Computed values

According to PET-MAD-S 1.6 (machine-learned potential), KAt in F-43m has an energy relative to the rocksalt structure of 167.4 meV/atom.
According to r²SCAN+rVV10 shifted to the HSE06 gap, C28H26N2Te2 in P-1 has a refractive index at long wavelengths of 2.01, an electronic permittivity of 4.05, a refractive index at 589 nm of 2.28, a birefringence at long wavelengths of 0.444, a birefringence at 589 nm of 0.881 and an onset of direct absorption at 1 per μm of 1.95 eV.
According to DD-RSH-CAM, Ni replacing Al (NiAl) in wurtzite AlN in P63mc has a zero phonon line (electron capture at charge 0) of 4.25 eV, a relaxation energy (electron capture at charge 0) of 0.85 eV, a mean phonon energy (electron capture at charge 0) of 91 meV, a lower bound on the Huang Rhys factor (electron capture at charge 0) of 9.4, a classical barrier to nonradiative capture (electron capture at charge 0) of 3.39 eV and an emission peak if radiative (electron capture at charge 0) of 3.40 eV.
At the r²SCAN + SOC level, MnCr2Te6 in C2/m shows an orbital moments (spins along b, Mn) of 0.059 μB.